First-principles data

crystal	symmetry	method	result
C15 TaV2	Fd-3m	r²SCAN, at 300 K with vibrations	unit cell volume 360.5 Å³; number of atoms in the cell 24
Na3As	Pm-3m	PET-OMAD-S (machine-learned potential)	unit cell volume 176.0 Å³; number of formula units Z 1; volume per atom 43.99 Å³
chalcopyrite-type CuPN2	-	PBEsol	unit cell volume 151.4 Å³; number of atoms in the cell 16; volume per atom 9.464 Å³
KLaTi2O6	Pmm2	SevenNet-0 (machine-learned potential)	unit cell volume (10 atoms) 123.6 Å³
LiAg	R-3m	r²SCAN+D3(BJ)-ATM+SOC	unit cell volume (hexagonal axes) 95.07 Å³; number of formula units Z 3
In4BP5	R3m	LDA	unit cell volume (hexagonal axes, Z = 3) 670.2 Å³; volume per atom 22.34 Å³
ordered Y2Mg0.5Zn0.5	P4/mmm	SevenNet-0 (machine-learned potential)	unit cell volume 166.7 Å³; number of atoms in the cell 6
MnVF6	P4_2nm	r²SCAN+U	unit cell volume 215.2 Å³; number of formula units Z 2
AlBN2	P-6m2	PBE+D3(BJ)	unit cell volume 48.83 Å³; number of atoms in the cell 4
Pb6C5	C2/m	MACE-MPA-0 (machine-learned potential)	unit cell volume (22 atoms) 408.5 Å³
BaAuCd	P6_3/mmc	r²SCAN	unit cell volume (6 atoms) 183.1 Å³
HgZn2S3	P6_3mc	PBE+D3	unit cell volume (12 atoms) 253.3 Å³
KNaPd2P4	P-1	r²SCAN	unit cell volume 295.2 Å³; number of formula units Z 2
InGaO3	R3c	HSE06	unit cell volume (hexagonal axes, Z = 6) 329.1 Å³
perovskite BaHfS3	-	r²SCAN	unit cell volume 488.8 Å³; number of atoms in the cell 20
YMg3Ag2	P6_3/mmc	r²SCAN	unit cell volume (12 atoms) 258.2 Å³; volume per atom 21.52 Å³